Ra3SeTe2 [P-3m1, no. 164] by r²SCAN+rVV10 → hole mass (in the ab plane) 0.87 m_e, hole mass (along c) 1.2 m_e
Cl6CoCsSc [C2, no. 5] by r²SCAN+U+rVV10 → hole mass (along b) 4.7 m_e, hole mass (along a) 6.6 m_e, hole mass (along c) 17 m_e
Rb2KUBr6 [C2/m] by r²SCAN+U → hole mass (at 9° from a) 31 m_e
AuO2Y [P63/mmc, no. 194] by r2SCAN meta-GGA → hole mass (in the ab plane) 0.86 m_e, hole mass (along c) 8.7 m_e
CdCuF6Na [P-31c, no. 163] by r2SCAN meta-GGA → hole mass (in the ab plane) 20 m_e, hole mass (along c) 38 m_e
ILaN2Pu [P21/m, no. 11] by r2SCAN meta-GGA → hole mass (along b) 20 m_e, hole mass (at 3° from c) 40 m_e
C15H8N2OS [P21, no. 4] by r²SCAN+rVV10 → hole mass (along b) 1.0 m_e, hole mass (along a) 7.7 m_e
Bi2MgMnO6 [R3, no. 146] by r²SCAN+U → hole mass (in the ab plane) 4.6 m_e, hole mass (along c) 3.5 m_e
MoSe4W [Cmm2, no. 35] by r²SCAN+rVV10 → hole mass (along a) 0.84 m_e, hole mass (along b) 0.99 m_e, hole mass (along c) 1.1 m_e
CaO6Sr2W [P21/c, no. 14] by r2SCAN meta-GGA → hole mass (at 2° from a) 8.7 m_e, hole mass (along b) 12 m_e, hole mass (at 2° from the normal to the ab plane) 17 m_e
Cs2ThSnTe4 [P2/m] by r²SCAN+rVV10 → hole mass (at 4° from a) 0.29 m_e, hole mass (along b) 1.1 m_e, hole mass (at 4° from the normal to the ab plane) 2.4 m_e
BiCdIrO6 [P-31c, no. 163] by r2SCAN meta-GGA → hole mass (in the ab plane) 1.1 m_e, hole mass (along c) 6.6 m_e